Q: What does r2SCAN+U give for TlPuCl6 [R-3]?
A: The formation enthalpy is -1.5 eV atom⁻¹.

Q: What does HSE06 give for S substituting for As neighboring Te substituting for As in zinc blende GaAs?
A: The total magnetisation (charge state +2) is 0 μ_B.

Task: estimate the r²SCAN result for La5Pd2Au5 [C2/m] (remark: metallic, and in good metals electrons carry most of the heat).
Answer: K/μ 4.22, P-wave velocity V_P 3.14 km/s, sound velocity v_T (shear mode) 1.33 km/s, mean sound velocity v_m 1.51 km/s, T_D 152 K and minimum lattice thermal conductivity 0.37 W/mK

Task: estimate the r2SCAN with spin–orbit coupling result for SnGe3Te4 [R3m] (remark: The undoped crystal's own electrons and holes change the coefficient by 10 μV/K or more up to 10¹⁸ per cm³ at 300 K, up to 10¹⁹ at 600 K and up to 10¹⁹ at 900 K, and the second set's often at heavier doping and lower temperature too. Those values hang on the gap, and on giving electrons and holes the same relaxation time. r2SCAN usually makes a gap too narrow. HSE06 gives these bands a gap of 0.17 eV).
Answer: intrinsic a-axis conductivity per unit relaxation time (σ_a/τ) at T = 300 K 0.075 ×10¹⁸ per Ω m s, intrinsic a-axis conductivity per unit relaxation time (σ_a/τ) at T = 600 K 0.61 ×10¹⁸ per Ω m s, intrinsic a-axis conductivity per unit relaxation time (σ_a/τ) at T = 900 K 2.2 ×10¹⁸ per Ω m s, conductivity-to-relaxation-time ratio (undoped, c direction, 300 K) 0.13 ×10¹⁸ per Ω m s, conductivity-to-relaxation-time ratio (undoped, c direction, 600 K) 0.89 ×10¹⁸ per Ω m s and conductivity-to-relaxation-time ratio (undoped, c direction, 900 K) 2.5 ×10¹⁸ per Ω m s

Q: What does HSE06 with spin–orbit coupling give for In2GeTe4 [I-42m]?
A: The Seebeck coefficient S_a of the undoped material at 300 K is -105 μV/K, the Seebeck coefficient S_a of the undoped material at 600 K is -38 μV/K, the Seebeck coefficient S_a of the undoped material at 900 K is -21 μV/K, the thermoelectric power of the undoped crystal parallel to the c axis at 300 K is -369 μV/K, the thermoelectric power of the undoped crystal parallel to the c axis at 600 K is -260 μV/K and the thermoelectric power of the undoped crystal parallel to the c axis at 900 K is -224 μV/K.

Task: estimate the HSE06 result for TeSeO4 [C2].
Answer: electronic contribution to the dielectric constant 4.14, lowest zone-center optical phonon frequency 34 cm⁻¹ and max. Gamma-point phonon frequency (incl. LO/TO splitting) 840 cm⁻¹

Q: What does r2SCAN+rVV10 give for Ta2Mo2O11 [R-3m]?
A: The pressure coefficient dω/dp of the highest optical phonon is 7.6 cm-1/GPa, the Grüneisen parameter of the highest-frequency mode is 0.26, the minimum mode Grüneisen parameter γ_min (ω ≥ 50 cm-1) is -0.55 and the bulk modulus B is 37 GPa.

Task: estimate the EAM (force field) result for L12 PtCu3 (under biaxial strain of -1% in the (110) plane).
Answer: ΔE vs. the undeformed cell 2.007 meV atom⁻¹ and average of the two in-plane principal stresses (tension taken as positive) -2.772 GPa

Task: estimate the r²SCAN result for Ag2ScGaSSe3 [P1].
Answer: volume 25 Å^3/atom

Task: estimate the r2SCAN+rVV10 result for NaInTe2 [I4/mcm].
Answer: average second-order on-site IFC of Na atoms 11 N/m, average second-order on-site IFC of In atoms 113 N/m and average second-order on-site IFC of Te atoms 79 N/m

Q: What does r²SCAN give for Zr6FeIn2 [P-62m] (remark: without LO-TO splitting)?
A: The maximum zone-center phonon frequency (no LO-TO splitting) is 204 cm⁻¹.

Q: What does r²SCAN give for ScHf2Ru3 [P4/mmm]?
A: The 450 nm reflectance is 43 %, the 550 nm reflectance is 48 %, the 633 nm reflectance is 54 % and the 650 nm reflectance is 54 %.